Q: What does r2SCAN+rVV10 give for GeTaS4 (P2/m)?
A: The unit-cell volume is 1531 Å³ and the number of atoms in the cell is 72.

Q: What does MACE-MPA-0 (machine-learned potential) give for CoFe2Ni4Pt5 (P1, #1)?
A: The unit-cell volume is 160.6 Å³ and the number of atoms in the cell is 12.

Task: estimate the GFN1-xTB (tight binding) result for Ni3RuSi8 (P4/mmm, #123).
Answer: unit-cell volume 182.2 Å³ and number of formula units Z 1

Q: What does r2SCAN meta-GGA give for Co2Ti2Zr (I4/mmm, #139)?
A: The unit-cell volume (10 atoms) is 156.5 Å³.

Task: estimate the r2SCAN+rVV10 result for Co2PtTe6 (P-31m, #162).
Answer: unit-cell volume (9 atoms) 210.0 Å³ and volume per atom 23.33 Å³

Task: estimate the r2SCAN meta-GGA result for O7V2Yb2 (Fd-3m, #227).
Answer: unit-cell volume (Z = 8) 981.2 Å³

Task: estimate the DFT (PBE) result for Ge2LaNi2 (I4/mmm, #139).
Answer: unit-cell volume 178.9 Å³ and number of formula units Z 2

Q: What does PET-OMAD-S (machine-learned potential) give for OS3Zn4 (P-43m, #215)?
A: The unit-cell volume is 137.0 Å³ and the number of formula units Z is 1.

Q: What does r2SCAN+rVV10 give for BKO4Si (R-3m, #166)?
A: The unit-cell volume (hexagonal axes) is 506.5 Å³ and the number of formula units Z is 6.

Task: estimate the MACE-MPA-0 (machine-learned potential) result for AgAl3Fe2 (P4/mmm, #123).
Answer: unit-cell volume 78.46 Å³ and number of formula units Z 1

Q: What does MACE-MPA-0 (machine-learned potential) give for ordered TaMo0.5W1.5 (Cmmm, #65)?
A: The unit-cell volume is 200.0 Å³, the number of atoms in the cell is 12 and the volume per atom is 16.67 Å³.

Task: estimate the PBE+U result for Ca2CoCrO5 (Cc, #9).
Answer: unit-cell volume 449.6 Å³ and number of atoms in the cell 36